Computed values

1. MnZnSc4Se8 in F-43m: r2SCAN volume of the conventional unit cell 1357 Å³, number of formula units Z 4
2. SrMgSnSe4 in Fdd2: SCAN volume of the conventional unit cell 6460 Å³, number of formula units Z 32, volume per atom 28.84 Å³